DFT results

crystal	symmetry	case	functional	(+1/-1) transition level above the valence band [eV]	(+1/-1) transition level below the conduction band [eV]
monoclinic ordered AgAlTe1.5S0.5	C2, no. 5	H(i) center	HSE06	0.96	1.19